Computed values

* molybdenum gallium aluminum silicide (Mo12Ga2AlSi) (space group Pmmm): r²SCAN states at the Fermi level per eV per atom of its element (Mo 4d) 0.55, states at the Fermi level per eV per atom of its element (Ga 4s) 0.011, states at the Fermi level per eV per atom of its element (Ga 4p) 0.13, states at the Fermi level per eV per atom of its element (Al 3p) 0.16, states at the Fermi level per eV per atom of its element (Si 3p) 0.14
* V-Mn-Zn compound V4Mn5Zn (space group P4/mmm): r²SCAN states at the Fermi level per eV per atom of its element (V 3d) 0.55, states at the Fermi level per eV per atom of its element (Mn 3d) 0.22, states at the Fermi level per eV per atom of its element (Zn 3d) 0.004
* Ag-Au-Ga compound AgAu8Ga2 (space group C2/m): r²SCAN states at the Fermi level per eV per atom of its element (Ag 4d) 0.038, states at the Fermi level per eV per atom of its element (Au 5d) 0.072, states at the Fermi level per eV per atom of its element (Ga 4s) 0.098, states at the Fermi level per eV per atom of its element (Ga 4p) 0.34
* Rh5Si3 (space group Pbam): r²SCAN states at the Fermi level per eV per atom of its element (Rh 4d) 0.66, states at the Fermi level per eV per atom of its element (Si 3p) 0.16
* strontium palladium silicide (Sr4Pd3Si) (space group Pmm2): r²SCAN states at the Fermi level per eV per atom of its element (Sr 4d) 0.35, states at the Fermi level per eV per atom of its element (Pd 4d) 0.15, states at the Fermi level per eV per atom of its element (Si 3p) 0.92
* SrPF (space group Cmcm): r²SCAN states at the Fermi level per eV per atom of its element (Sr 4d) 0.067, states at the Fermi level per eV per atom of its element (P 3p) 0.28, states at the Fermi level per eV per atom of its element (F 2p) 0.006
* Cs2AgAuCl6 (space group Fm-3m): r2SCAN+rVV10 states at the Fermi level per eV per atom of its element (Ag 4d) 0.23, states at the Fermi level per eV per atom of its element (Au 5d) 0.65, states at the Fermi level per eV per atom of its element (Cl 3p) 0.22
* Mo-Cr-Fe compound Mo2CrFe3 (space group R-3m): r²SCAN states at the Fermi level per eV per atom of its element (Mo 4d) 1.39, states at the Fermi level per eV per atom of its element (Cr 3d) 1.02, states at the Fermi level per eV per atom of its element (Fe 3d) 0.86
* SrAgBi (space group Pnma): r2SCAN+rVV10 states at the Fermi level per eV per atom of its element (Sr 4d) 0.008, states at the Fermi level per eV per atom of its element (Ag 4d) 0.002, states at the Fermi level per eV per atom of its element (Bi 6s) 0.001, states at the Fermi level per eV per atom of its element (Bi 6p) 0.011
* calcium gold germanide (Ca4Au3Ge) (space group Pmm2): r²SCAN states at the Fermi level per eV per atom of its element (Ca 3d) 0.36, states at the Fermi level per eV per atom of its element (Au 5d) 0.034, states at the Fermi level per eV per atom of its element (Ge 4s) 0.016, states at the Fermi level per eV per atom of its element (Ge 4p) 0.73
* Hf4C3S (space group R-3m): r²SCAN states at the Fermi level per eV per atom of its element (Hf 5d) 0.36, states at the Fermi level per eV per atom of its element (C 2p) 0.10, states at the Fermi level per eV per atom of its element (S 3p) 0.063
* W-Fe-Ni compound WFe2Ni6 (space group C2/m): r²SCAN states at the Fermi level per eV per atom of its element (W 5d) 0.90, states at the Fermi level per eV per atom of its element (Fe 3d) 0.76, states at the Fermi level per eV per atom of its element (Ni 3d) 0.81
* Ba4Bi3O10 (space group I4/mmm): r²SCAN states at the Fermi level per eV per atom of its element (Ba 5d) 0.009, states at the Fermi level per eV per atom of its element (Bi 6s) 0.22, states at the Fermi level per eV per atom of its element (Bi 6p) 0.053, states at the Fermi level per eV per atom of its element (O 2p) 0.15
* Hf2Ni3Al5 (space group Cmc21): r²SCAN states at the Fermi level per eV per atom of its element (Hf 5d) 0.69, states at the Fermi level per eV per atom of its element (Ni 3d) 0.28, states at the Fermi level per eV per atom of its element (Al 3p) 0.22
* Hf-Co-Rh-Ga compound Hf3Co2RhGa3 (space group P-62m): r²SCAN states at the Fermi level per eV per atom of its element (Hf 5d) 0.60, states at the Fermi level per eV per atom of its element (Co 3d) 0.61, states at the Fermi level per eV per atom of its element (Rh 4d) 0.82, states at the Fermi level per eV per atom of its element (Ga 4s) 0.021, states at the Fermi level per eV per atom of its element (Ga 4p) 0.50
* Sr2Ni3PdAs4 (space group P-4m2): r²SCAN states at the Fermi level per eV per atom of its element (Sr 4d) 0.32, states at the Fermi level per eV per atom of its element (Ni 3d) 0.79, states at the Fermi level per eV per atom of its element (Pd 4d) 0.50, states at the Fermi level per eV per atom of its element (As 4s) 0.053, states at the Fermi level per eV per atom of its element (As 4p) 0.46
* Np3Si2 (space group P4/mbm): r²SCAN states at the Fermi level per eV per atom of its element (Np 6d) 0.55, states at the Fermi level per eV per atom of its element (Np 5f) 0.58, states at the Fermi level per eV per atom of its element (Si 3p) 0.16
* strontium tin arsenide (Sr2SnAs2) (space group P4/mbm): r2SCAN+rVV10 states at the Fermi level per eV per atom of its element (Sr 4d) 0.30, states at the Fermi level per eV per atom of its element (Sn 5s) 0.053, states at the Fermi level per eV per atom of its element (Sn 5p) 0.55, states at the Fermi level per eV per atom of its element (As 4s) 0.059, states at the Fermi level per eV per atom of its element (As 4p) 0.35
* uranium tungsten carbide (UWC2) (space group Pnma): r²SCAN states at the Fermi level per eV per atom of its element (U 6d) 0.15, states at the Fermi level per eV per atom of its element (U 5f) 1.50, states at the Fermi level per eV per atom of its element (W 5d) 0.38, states at the Fermi level per eV per atom of its element (C 2p) 0.085
* Nd-Mg-Pt compound NdMgPt (space group P-62m): r²SCAN states at the Fermi level per eV per atom of its element (Nd 5d) 1.33, states at the Fermi level per eV per atom of its element (Pt 5d) 0.19
* lithium actinium platinum silicide (LiAcPt2Si2) (space group P-3m1): r²SCAN states at the Fermi level per eV per atom of its element (Ac 6d) 0.52, states at the Fermi level per eV per atom of its element (Ac 5f) 0.10, states at the Fermi level per eV per atom of its element (Pt 5d) 0.24, states at the Fermi level per eV per atom of its element (Si 3p) 0.35
* Sc-Ag-Ga compound Sc6AgGa5 (space group Cmmm): r²SCAN states at the Fermi level per eV per atom of its element (Sc 3d) 0.79, states at the Fermi level per eV per atom of its element (Ag 4d) 0.11, states at the Fermi level per eV per atom of its element (Ga 4s) 0.024, states at the Fermi level per eV per atom of its element (Ga 4p) 0.18
* Hf-Co-Rh compound HfCo4Rh (space group F-43m): r²SCAN states at the Fermi level per eV per atom of its element (Hf 5d) 0.66, states at the Fermi level per eV per atom of its element (Co 3d) 0.71, states at the Fermi level per eV per atom of its element (Rh 4d) 0.38
* Ru-Rh compound RuRh4 (space group I4/m): r²SCAN states at the Fermi level per eV per atom of its element (Ru 4d) 1.26, states at the Fermi level per eV per atom of its element (Rh 4d) 1.14